We ran HSE06 on Mg4Cd5HgTe10 (C222) and found that its energy of mixing from Mg2Cd3Te5 and Mg2Hg3Te5 in the I-4m2 structure is 0.758 meV/atom.